DFT results

DFT (r2SCAN) predicts that Ca$_3$Pd$_4$Sb$_4$ (space group Immm) has a computed band gap with spin-orbit coupling of 0.00 eV.

DFT (r2SCAN) gives Np$_3$O$_{12}$PbRb$_4$ (space group Im-3m) a computed band gap with spin-orbit coupling of 1.18 eV.